{"formula": "Cu3In7", "sg": "Im-3m", "xc": "r2SCAN", "unit cell volume (40 atoms) [Å³]": 837.6}
{"formula": "Ba2FeTaO6", "sg": "P4/mmm", "xc": "PBEsol", "remark": "not the ground state", "volume of the unit cell [Å³]": 131.3, "number of atoms in the cell": 10}
{"formula": "CaLaC", "sg": "R3m", "xc": "r2SCAN", "cell volume V (hexagonal axes, Z = 3) [Å³]": 254.0}
{"formula": "W3Mo", "sg": "P4/nmm", "xc": "EAM (force field)", "cell volume [Å³]": 126.7, "number of atoms in the cell": 8, "volume per atom [Å³]": 15.83}
{"formula": "AgGaSSe", "sg": "C2/m", "xc": "r2SCAN+rVV10", "cell volume [Å³]": 371.7, "number of formula units Z": 4}
{"formula": "ZnBe4Se5", "sg": "P2_1", "xc": "r2SCAN+rVV10", "unit cell volume (Z = 2) [Å³]": 360.8}
{"formula": "CuAsCl4", "sg": "C2/m", "xc": "r2SCAN+D3(BJ)-ATM", "volume of the unit cell (Z = 2) [Å³]": 275.5}
{"formula": "W2Ti2S3Se5", "sg": "P3m1", "xc": "GFN1-xTB (tight binding)", "cell volume (12 atoms) [Å³]": 215.8, "volume per atom [Å³]": 17.98}
{"formula": "KAuTe", "sg": "Pmma", "xc": "r2SCAN+rVV10", "conventional cell volume (Z = 2) [Å³]": 196.9}
{"formula": "NiRu3Cu8", "sg": "P-3m1", "xc": "BEEF-vdW", "conventional cell volume [Å³]": 152.3, "number of formula units Z": 1, "volume per atom [Å³]": 12.69}
{"formula": "SiSn", "sg": "P3m1", "xc": "PET-MAD-S 1.6 (machine-learned potential)", "unit-cell volume (6 atoms) [Å³]": 163.9}
{"formula": "TiTaAl2", "sg": "P4/mmm", "xc": "PBE", "cell volume V [Å³]": 65.59, "number of formula units Z": 1, "volume per atom [Å³]": 16.40}
{"formula": "Pb3W2O9", "sg": "R-3c", "xc": "r2SCANh", "cell volume (hexagonal axes) [Å³]": 1210, "number of formula units Z": 6}
{"formula": "TaNbP2", "sg": "Imm2", "xc": "PET-OMat-S (machine-learned potential)", "unit cell volume [Å³]": 128.4, "number of formula units Z": 2}
{"formula": "Sn7Ge", "sg": "P-43m", "xc": "PBE", "cell volume V [Å³]": 278.4, "number of atoms in the cell": 8}
{"formula": "RbScAl4CSe6", "sg": "F-43m", "xc": "r2SCAN+rVV10", "volume of the conventional unit cell (52 atoms) [Å³]": 1191}
{"formula": "Hf6Ga2N", "sg": "Fm-3m", "xc": "PET-OMat-S (machine-learned potential)", "cell volume V [Å³]": 666.0, "number of atoms in the cell": 36, "volume per atom [Å³]": 18.50}
{"formula": "Ti2In", "sg": "I4/mmm", "xc": "LDA", "volume of the unit cell [Å³]": 104.9, "number of atoms in the cell": 6, "volume per atom [Å³]": 17.48}
{"formula": "Sr3SbBr3", "sg": "Pm-3m", "xc": "PET-OMAD-S+D3(BJ) (machine-learned potential)", "cell volume (7 atoms) [Å³]": 245.4}
{"formula": "Heusler AuAgZn2", "xc": "r2SCAN+rVV10", "unit cell volume (16 atoms) [Å³]": 245.5}
{"formula": "KGaH2", "sg": "Pnma", "xc": "r2SCAN", "unit-cell volume [Å³]": 284.5, "number of atoms in the cell": 16}
{"formula": "CuLu3Sb2Te2", "sg": "P-4m2", "xc": "HISS", "cell volume V (8 atoms) [Å³]": 290.7}
{"formula": "TaNb5Co2", "sg": "I4/mmm", "xc": "PET-OMat-S (machine-learned potential)", "cell volume V (16 atoms) [Å³]": 263.3, "volume per atom [Å³]": 16.45}
{"formula": "MnCo2Ni5", "sg": "Cmmm", "xc": "PBEsol", "unit-cell volume [Å³]": 169.2, "number of formula units Z": 2, "volume per atom [Å³]": 10.58}
{"formula": "In2Ga2P3As", "sg": "Cmm2", "xc": "PET-OMat-S+D3(BJ) (machine-learned potential)", "unit-cell volume [Å³]": 375.3, "number of formula units Z": 2}
{"formula": "Al3Tl2P3S3", "sg": "Pm", "xc": "optB88-vdW", "cell volume V (11 atoms) [Å³]": 264.8}
{"formula": "RbBaSrO6I", "sg": "R3", "xc": "PBEsol", "cell volume (hexagonal axes, Z = 3) [Å³]": 546.6}
{"formula": "Hf2NbC3", "sg": "Pnma", "xc": "r2SCAN", "cell volume V (Z = 4) [Å³]": 288.7}
{"formula": "Li2BeSiO4", "sg": "Pc", "xc": "optB88-vdW", "volume of the conventional unit cell (16 atoms) [Å³]": 144.6, "volume per atom [Å³]": 9.037}
{"formula": "CoF3 (cobaltic fluoride)", "sg": "R-3c", "xc": "r2SCAN", "unit-cell volume (hexagonal axes) [Å³]": 288.7, "number of formula units Z": 6}
{"formula": "HfB12 (hafnium dodecaboride)", "sg": "Fm-3m", "xc": "r2SCAN", "cell volume [Å³]": 400.9, "number of atoms in the cell": 52}
{"formula": "CoPTe", "sg": "Pca2_1", "xc": "r2SCAN", "unit-cell volume (Z = 4) [Å³]": 199.8}